First-principles data

Compound	Space group	Case	Theory	Remark	Result
Sr2PdSn6	P-3m1	-	DFT-r2SCAN	-	N_4d(EF) of Sr in states/(eV·Sr atom) 0.23; N_4d(EF) of Pd in states/(eV·Pd atom) 0.15; N_5s(EF) of Sn in states/(eV·Sn atom) 0.071; N_5p(EF) of Sn in states/(eV·Sn atom) 0.34
NTaTi	#156	-	DFT-r2SCAN	metallic, and in good metals electrons carry most of the heat	electronic contribution to the thermal conductivity at 300 K (Wiedemann–Franz law) 38 W/m-K; ratio of bulk modulus to shear modulus 1.87; vl 6.37 km/s; S-wave velocity VS 3.56 km/s; average acoustic velocity 3.96 km/s; characteristic Debye temperature Θ 505 K; theoretical minimum κL 1.4 W/m-K
AgCu2TaTe4	P-42m	temperature: 600, bands: hse06, carriers: holes, doping: 19	phonons at Γ and the response to a field (r2SCAN+rVV10)	-	AMSET input static dielectric constant ε0 8.5; ħω_po 15 meV
Fe4CuZn4	I4/mmm	-	DFT-r2SCAN	-	logarithmic volume derivative of the magnetic moment 0.56
Cs₂I₆U	#225	-	DFT-HSE06	-	largest absolute integrated magnetization in any U atomic sphere 2.02 μB
Ti3IrCo2	P4/mmm	neutral Ti vacancy (8-fold site), 24-atom cell	DFT-r2SCAN	doubtful: a label or description may not fit the structure that was computed	net spin magnetic moment per cell 7.638 μB
Mo₂N(101) [I4₁/amd]/Li₂AgSb(110) [F4̄3m]	-	-	r2SCAN+rVV10	this method failed a lab check: work of separation	W_sep 2.33 J m-2
CaF2-type CoSi₂	-	gap: HSE06	r2SCAN, with independent particles	-	thickness for OD 3 at 193 nm 33 nm; n (film, λ = 193 nm) 2.76; extinction coefficient k of the film at 193 nm 3.03